Calculated properties

| formula | space group | case | functional | remark | result |
|---|---|---|---|---|---|
| Ca2 Ni1 O6 Sb1 | #11 | - | r2SCAN+U | - | Js 0.10 T; spin polarization ratio at the Fermi level 100 % |
| beta-BiI | - | - | r2SCAN+rVV10 | - | average phonon frequency of the Bi atoms 76 cm-1; average phonon frequency of the I atoms 71 cm-1 |
| Ca8 In1 Zn2 | #44 | - | r2SCAN | - | Bader volume averaged over Ca sites 19.8 Å^3; Bader volume averaged over Zn sites 65.0 Å^3; Bader volume averaged over In sites 68.2 Å^3 |
| Au1 C1 Nb2 | #166 | Nb_i^0 center, 28-atom simulation cell | PBEsol | - | D(E) averaged from about 0.4 eV below to about 0.4 eV above EF 0.495 states/eV per atom |
| F47 La6 Zr8 | #5 | - | r2SCAN | - | mean Bader charge on lanthanum atoms 2.40 e; mean Bader charge on zirconium atoms 2.71 e; mean Bader charge on fluorine atoms -0.77 e |
| In1 Pd1 Sm1 | #189 | - | r2SCAN | - | stiffness matrix element C11 122 GPa; stiffness matrix element C12 72.6 GPa; stiffness matrix element C13 84.4 GPa; stiffness matrix element C33 93.2 GPa; stiffness matrix element C44 41.6 GPa |
| Ba2 In1 Te5 Ti1 | #36 | - | HSE06 | - | calculated bandgap energy 1.42 eV |
| Mo1 Ru3 | #187 | - | r2SCAN | - | λe-ph 0.82; Σλ_ν/λ for the three lowest phonon branches (ν = 1–3) 39 %; superconducting Tc 8.6 K; superconducting critical temperature Tc (anisotropic calculation) 8.9 K; superconducting transition temperature from the McMillan formula 8.9 K; Tc^AD 9.2 K |
| Ga2 In1 Ir2 | #139 | - | r2SCAN | - | Ir 5d projected DOS at the Fermi level (states/eV per Ir atom) 0.24; In 5s projected DOS at the Fermi level (states/eV per In atom) 0.039; In 5p projected DOS at the Fermi level (states/eV per In atom) 0.24; Ga 4s projected DOS at the Fermi level (states/eV per Ga atom) 0.013; Ga 4p projected DOS at the Fermi level (states/eV per Ga atom) 0.085 |
| In4 Pd1 Pt7 | #2 | - | vdW-DF-cx | doubtful: it includes the strain energy of another functional's geometry | E_mix (ref. Pd2In and Pt2In, both C2/m) -8.879 meV atom⁻¹ |
| HfSnF6 | P2/c | - | HSE06 | - | calculated bandgap energy 5.19 eV |
| Mg1 Te1 | #160 | under biaxial strain of +1% in the (0001) plane | PBEsol | - | frequency of the lowest Γ-point optical mode (negative values denote imaginary frequencies) 34.21 cm-1; average lattice thermal conductivity at room temperature 8.387 W/(m K); phonon thermal conductivity κph in the plane normal to c at room temperature 8.518 W/(m K); lattice thermal conductivity κL along c at room temperature 8.125 W/(m K); average lattice thermal conductivity of the isotopically pure crystal at room temperature 8.627 W/(m K) |
| CaCl2F8 | C2/c | - | r2SCAN | - | ΔEf -1.62 eV per atom |
| LaTiO2N | I212121 | - | HSE06+D3 | - | calculated minimum direct band gap 2.36 eV; ρ 6.55 g cm⁻³; decomposition energy ΔEd (compound minus competing phases) -7 meV atom⁻¹ |
| Au2 Ba1 F12 | #115 | - | r2SCAN | - | ordinary index of refraction no (E ⊥ c) 1.572; refractive index for light polarized along the c axis 1.574 |
| Co3 Mn1 Ti2 | #164 | - | r2SCAN | - | (ρλ)_max (worst transport axis) 26.8 ×10⁻¹⁶ Ω m²; current spin polarisation P 65 % |